Calculated properties

[LDA] double perovskite Ba2ScNbO6 (remark: doubtful: it includes the strain energy of another functional's geometry): ΔEf = -3.52 eV per atom
[GGA-PBEsol] monoclinic Cu2SiS3, +1.2% uniaxial strain parallel to [001] (remark: without LO-TO splitting): highest Γ-point phonon frequency = 539 cm^-1
[r²SCAN] orthorhombic Mg6Ni5Rh (Cmmm): bulk modulus = 102 GPa
[r²SCAN] monoclinic TiSn3Se8 (P2/m), +1.2% uniaxial strain parallel to [100]: electronic DOS in a window of about ±0.4 eV centered on the Fermi energy = 0.238 states/eV per atom
[r²SCAN] tetragonal Zr5Si2Te (I4/mcm): mean atomic volume = 20.1 Å^3/atom
[LDA] cubic K2TaSnO6 (Fm-3m): electronic DOS in a window of about ±0.4 eV centered on the Fermi energy = 0.495 states/eV per atom
[r²SCAN] monoclinic YbP5 (P21/m): smallest phosphorus–phosphorus separation d_min = 2.17 Å, first-neighbor distance r(Yb–P) = 2.91 Å
[r²SCAN+rVV10] orthorhombic Ga2GeO5 (Pnnm): ΔEf = -2.02 eV per atom
[r²SCAN+rVV10] I-42d ZnGeP2(110) on F-43m AlP(110) (remark: not checked against measurements): VBO (film relative to the substrate) = 0.69 eV, CBO (film relative to the substrate) = 0.21 eV
[ωB97X] wurtz-kesterite CZSiS, (001) in-plane biaxial strain of +1.5%: theoretical band-gap energy = 7.76 eV; vs lab value: unstrained Cu2ZnSiS4 (orthorhombic, wurtzite-derived, Pmn21): band gap = 2.94 eV
[r²SCAN+rVV10] trigonal La6MgGe2Se14 (P3): ΔEf = -1.79 eV per atom
[r²SCAN] KNa3Au2P2 (Pm): density of states effective mass for electrons = 0.32 m0, effective conduction band density of states (300 K) = 4.6e+18 cm^-3, CB1–CB2 separation = 0.73 eV, hole eff. mass = 0.99 m0, valence band DOS mass = 0.97 m0, NV (300 K) = 2.4e+19 cm^-3
[vdW-DF-C09] orthorhombic dicobalt nitride (Co2N) (Pnnm): electronic DOS in a window of about ±0.2 eV centered on the Fermi energy = 0.928 states/eV per atom
[r²SCAN] orthorhombic LaRh2Sb (Pnma): intensity reflection coefficient at 450 nm = 47 %, intensity reflection coefficient at 550 nm = 50 %, intensity reflection coefficient at 633 nm = 51 %, intensity reflection coefficient at 650 nm = 51 %
[HSE] beta-gallia (C2/m), complex formed by a native O interstitial and S incorporated on the O sublattice: binding energy Eb (EF at the CBM, positive means attraction) = -0.19 eV, binding energy Eb (neutral defects, positive means attraction) = 1.45 eV
[mBEEF] marcasite FeTe2 (Pnnm), at 1.5 GPa: theoretical lowest direct bandgap = 0.948 eV
[r²SCAN+rVV10] triclinic AuSb2Xe2F12 (P-1): Néel point = 1.6 K, mean-field ordering temperature = 4.2 K, θCW = -4.2 K, spin wave (SW) bandwidth WSW = 2.2 meV, spin-wave velocity vsw (maximum) = 1.5 km/s
[r²SCAN+U] monoclinic Fe2P2O7·2H2O (P21/c): ∂Eg/∂p = -32.1 meV/GPa, theoretical slope of Eg versus the natural logarithm of volume = 2.00 eV, theoretical V(∂Eg^dir/∂V) = 2.00 eV, d ln M/d ln V = 0.01, bulk modulus of elasticity = 62.2 GPa
[GGA-PBEsol] tetragonal rhodium monoboride (RhB) (I41md): electronic DOS in a window of about ±0.2 eV centered on the Fermi energy = 0.343 states/eV per atom, average electron speed at the Fermi level = 3.161 10⁵ m/s, Drude plasma energy ħω_p averaged over directions = 3.547 eV, unscreened plasma energy in the basal plane = 3.305 eV, ωp ∥ c = 3.988 eV, ⟨ρλ⟩ (orientational average) = 18.37 10⁻¹⁶ Ω m²
[r²SCAN] Ba3ZnNb2O9 (P-3m1): rms vibrational amplitude of oxygen in the c direction at 298 K = 0.086 Å, square root of the mean-square displacement (MSD) of O along an axis normal to c at 298 K = 0.086 Å
[r²SCAN+rVV10] CeO2(110)/Sn(100) interface (remark: this method failed a lab check: a work of adhesion's change between two substrates): work of separation W_sep = 1.15 J/m2, adhesion work (no more than twice the surface energy of the metal) = 1.15 J/m2
[r²SCAN] cubic K2Sn2O3 (I213): highest polar longitudinal optical phonon frequency = 701 cm^-1
[r²SCAN + SOC] Sr2ZnSbP (Cmc21), holes (remark: The undoped crystal's own electrons and holes change the coefficient by 10 μV/K or more up to 10¹⁸ per cm³ at 600 K and up to 10¹⁹ at 900 K, and the second set's often at heavier doping and lower temperature too. Those values hang on the gap, and on giving electrons and holes the same relaxation time. r2SCAN usually makes a gap too narrow. HSE06 gives these bands a gap of 0.62 eV): Seebeck coefficient S at T = 300 K and doping concentration 1e+18 cm⁻³ = 347 μV K⁻¹, Seebeck coefficient S at T = 300 K and doping concentration 1e+19 cm⁻³ = 164 μV K⁻¹, Seebeck coefficient S at T = 300 K and doping concentration 1e+20 cm⁻³ = 49 μV K⁻¹
[r²SCAN+U] cubic spinel cadmium dichromium tetraoxide, calculated at 600 K: 50% thermal conductivity accumulation frequency at 100 nm grain size = 138 cm^-1, 90% thermal conductivity accumulation frequency at 100 nm grain size = 313 cm^-1
[r²SCAN+rVV10] bilayer CuSe2Br: ideal work of separation = 0.270 J/m2, shear stiffness Ks = 20.1 GPa/nm, interlayer distance between facing atomic planes = 2.30 Å
[r²SCAN + SOC] triclinic C22H26CuF6N6O2Si (P-1): mL(Cu) with the spin axis along [−0.31 −0.59 1] = 0.021 Bohr magnetons, mL(Cu) with the spin axis along [1 −0.25 −0.03] = 0.022 Bohr magnetons
[r²SCAN] hexagonal Ba2Sr3In5Sn (P-6m2): imaginary part of the interband dielectric function at 0.5 eV = 24, imaginary part of the interband dielectric function at 0.75 eV = 25, imaginary part of the interband dielectric function at 1 eV = 37, imaginary part of the interband dielectric function at 1.25 eV = 44, imaginary part of the interband dielectric function at 1.5 eV = 25, imaginary part of the interband dielectric function at 2 eV = 21
[r²SCAN+rVV10] Te-Se-Ge-Ag glass (29 at.% Se, 16 at.% Ge and 13 at.% Ag, balance Te) (remark: a learned potential made the glass): density = 5.68 g cm⁻³
[r²SCAN] Sc8As3PSe4 (R-3m): bulk resistivity times mean free path along the axis where the product is largest = 21.7 ×10⁻¹⁶ Ω m²
[r²SCAN+rVV10 with HSE06 band edges] monoclinic In3AsSe3 (Cm), Cl incorporated on the Se sublattice, at (0.18, 0, 0.09), Wyckoff 2a: ε(+1/0) − Ev = 0.89 eV, Ec − ε(+1/0) = 0.01 eV
[r²SCAN+rVV10] triclinic C13H11Br2NO3S2 (P-1): energy above hull (E_hull) = 264 meV atom⁻¹, atomisation energy per atom = 4.82 eV per atom, density = 1.99 g cm⁻³
[r²SCAN+rVV10] boron aluminum silicon oxide glass (Al/(B+Al+Si) = 0.29, Si/(B+Al+Si) = 0.2) (remark: a learned potential made the glass): harmonic vibrational heat capacity per unit mass at 500 K = 1.10 kJ/(kg K), harmonic vibrational heat capacity per unit mass at 600 K = 1.18 kJ/(kg K)